Computed values

| compound | symmetry | method | result |
|---|---|---|---|
| CaI2·2H2O | C2/m | r2SCAN+rVV10 shifted to the HSE06 gap | lowest photon energy with direct absorption coefficient α_dir ≥ 1 μm⁻¹ 5.27 eV; calculated absorption onset relative to the band gap 0.12 eV; lowest photon energy with direct absorption coefficient α_dir ≥ 10 μm⁻¹ 5.53 eV; direct absorption coefficient at 589 nm 0.00 per μm; ideal solar conversion efficiency of a 0.5 micron thick PV cell without phonon-assisted absorption 0.0 % |
| C8H16Cl2S2Se | C2/c | r2SCAN+rVV10 | distance to the convex hull 45 meV/atom; cohesive energy per atom 4.01 eV atom⁻¹; density ρ 1.83 g/cm^3 |